graphite (C) (space group P63/mmc)
functional: r2SCAN+rVV10
solar-weighted absorptance of an optically thick sample: 72 %
visible light transmission (VLT) through a 10 nm film: 57 %
energy width ΔE of the hyperbolic window: 0.00 eV
average interband ε₂ between 800 and 2500 nm: 11

Sc2InIrO8 (space group Cmmm)
functional: r2SCAN
solar-weighted absorptance of an optically thick sample: 67 %
visible light transmission (VLT) through a 10 nm film: 52 %
energy width ΔE of the hyperbolic window: 0.00 eV
average interband ε₂ between 800 and 2500 nm: 7.4

inverse perovskite Sc3AlC
functional: r2SCAN
solar-weighted absorptance of an optically thick sample: 53 %
visible light transmission (VLT) through a 10 nm film: 24 %
average interband ε₂ between 800 and 2500 nm: 19

La2YBi3 (space group Immm, orthorhombic)
functional: r2SCAN+rVV10
solar-weighted absorptance of an optically thick sample: 59 %
visible light transmission (VLT) through a 10 nm film: 34 %
energy width ΔE of the hyperbolic window: 0.00 eV
average interband ε₂ between 800 and 2500 nm: 11

DyAuGe (space group P6_3mc, hexagonal)
functional: r2SCAN
solar-weighted absorptance of an optically thick sample: 47 %
visible light transmission (VLT) through a 10 nm film: 11 %
energy width ΔE of the hyperbolic window: 0.00 eV
average interband ε₂ between 800 and 2500 nm: 13

Sc6Zn2CO (space group Fm-3m, cubic)
functional: r2SCAN
solar-weighted absorptance of an optically thick sample: 53 %
visible light transmission (VLT) through a 10 nm film: 26 %
average interband ε₂ between 800 and 2500 nm: 18

Ba3In2Si3 (space group Cmcm, orthorhombic)
functional: r2SCAN
solar-weighted absorptance of an optically thick sample: 53 %
visible light transmission (VLT) through a 10 nm film: 21 %
energy width ΔE of the hyperbolic window: 0.00 eV
average interband ε₂ between 800 and 2500 nm: 14

TiRu3P2 (space group Pmc2_1, orthorhombic)
functional: r2SCAN
solar-weighted absorptance of an optically thick sample: 43 %
visible light transmission (VLT) through a 10 nm film: 14 %
energy width ΔE of the hyperbolic window: 0.00 eV
average interband ε₂ between 800 and 2500 nm: 29

niobium(IV) oxide (NbO2) (space group C2/m, monoclinic)
functional: r2SCAN
solar-weighted absorptance of an optically thick sample: 72 %
visible light transmission (VLT) through a 10 nm film: 51 %
energy width ΔE of the hyperbolic window: 0.06 eV
average interband ε₂ between 800 and 2500 nm: 7.1

La2Au3As3 (space group P63/mcm)
functional: r2SCAN+rVV10
solar-weighted absorptance of an optically thick sample: 54 %
visible light transmission (VLT) through a 10 nm film: 23 %
energy width ΔE of the hyperbolic window: 0.00 eV
average interband ε₂ between 800 and 2500 nm: 11

Sr2Ca5Sn3N2 (space group Cmmm, orthorhombic)
functional: r2SCAN
solar-weighted absorptance of an optically thick sample: 62 %
visible light transmission (VLT) through a 10 nm film: 35 %
energy width ΔE of the hyperbolic window: 0.00 eV
average interband ε₂ between 800 and 2500 nm: 6.6

CePdAs (space group P6_3/mmc, hexagonal)
functional: r2SCAN
solar-weighted absorptance of an optically thick sample: 53 %
visible light transmission (VLT) through a 10 nm film: 27 %
energy width ΔE of the hyperbolic window: 0.00 eV
average interband ε₂ between 800 and 2500 nm: 8.2